DFT results

1. melt-quenched amorphous Ta0.63Al0.24La0.13O2.13: r2SCAN with HSE06's shift (remark: a learned potential made the glass) calculated Tauc gap 4.825 eV, optical constant n at 633 nm 1.998
2. melt-quenched amorphous Zr0.63Al0.24Si0.13O1.88: r2SCAN with HSE06's shift (remark: a learned potential made the glass) calculated Tauc gap 5.34 eV, optical constant n at 633 nm 2.007
3. melt-quenched amorphous Hf0.65Si0.22Y0.13O1.935: r2SCAN with HSE06's shift (remark: a learned potential made the glass) calculated Tauc gap 5.609 eV, optical constant n at 633 nm 1.951
4. melt-quenched amorphous Ti0.65Hf0.25Y0.1O1.95: r2SCAN with HSE06's shift (remark: a learned potential made the glass) calculated Tauc gap 4.226 eV, optical constant n at 633 nm 2.279
5. melt-quenched amorphous Al0.57Si0.43O1.715: r2SCAN with HSE06's shift (remark: a learned potential made the glass) calculated Tauc gap 6.277 eV, optical constant n at 633 nm 1.583